Compound  Space group  Method  Average on-site harmonic force constant for vanadium [N/m]  Average on-site harmonic force constant for oxygen [N/m]
O5 V2  Pnma  r²SCAN+rVV10  636  274